Simulation summary

| compound | symmetry | theory | remark | result |
|---|---|---|---|---|
| TiTe7S16 | R-3m | HSE06+D3 | - | net moment per formula unit 0.00 μB |
| Ba$_{3}$Lu$_{2}$MoO$_{9}$ | No. 164 | r2SCAN | - | magnetic moment 0.00 μB/formula unit |
| GaAlSiO5 | P-1 | PBEsol | - | total spin moment 0.00 μB per formula unit |
| Mg$_{2}$FeRh$_{3}$S$_{8}$ | No. 160 | r2SCAN | - | total magnetic moment 0.00 μB/formula unit |
| Cu$_{3}$BS$_{3}$ | No. 36 | r²SCANh | - | total spin moment 0.00 μB/formula unit |
| vanadium(III) oxide bromide | No. 123 | r²SCAN+rVV10 | - | magnetic moment 0.00 μB/formula unit |
| Ba$_{4}$Fe$_{6}$O$_{12}$Se | No. 217 | r²SCAN+U+rVV10 | - | magnetic moment 0.00 μB/formula unit |
| Na$_{3}$Ta$_{8}$N$_{12}$ | No. 162 | r2SCAN | the magnetic order is undecided | total magnetic moment 0.91 μB per formula unit |